Computed values

When FN2Ti2 (space group I4/mmm) (double counting: fixed, bands: r2scan, kelvin: 600, wavelength: 633) is calculated with r2SCAN+DMFT at 600 K with no U on the anions and a fixed double counting, the theoretical paramagnetic-state gap in the dynamical mean-field theory calculation of optical properties is 0.0 eV, the DMFT reflectance at 633 nm is 18 %, the DMFT-calculated linear absorption coefficient for 633 nm light is 18.3 per μm, the DMFT optical spectral weight below 0.5 eV relative to band theory is 89 %, the solar absorptance αs of the smooth metallic surface (DMFT) is 64 % and the daylight transmittance of a 10 nm film of the metal from dynamical mean-field theory is 74 %.